Calculated properties

Si3GeO8 (C2); DFT-PBEsol; cell volume V 354.7 Å³; number of formula units Z 2
hexagonal Co3ScB2 (P6/mmm); TM; cell volume V (Z = 1) 59.99 Å³; volume per atom 9.998 Å³
rhombohedral HfInS2 (R3m); DFT (r2SCAN); cell volume (hexagonal axes, Z = 3) 284.2 Å³
tetragonal Tl2GeS (I-42d); HISS; cell volume V (16 atoms) 468.6 Å³
Sn2SSe (Pmmn); DFT-PBEsol; cell volume 198.2 Å³; number of atoms in the cell 8; volume per atom 24.78 Å³
NaScNi4Si2 (P-6m2); PET-OMat-S (machine-learned potential); volume of the conventional unit cell 122.5 Å³; number of formula units Z 1
Mo2NbSe2Te4 (P3m1); rev-vdW-DF2; volume of the unit cell (Z = 1) 223.6 Å³
rhombohedral mercury oxide (R3m); PET-OMAD-S (machine-learned potential); unit cell volume (hexagonal axes) 302.2 Å³; number of atoms in the cell 18; volume per atom 16.79 Å³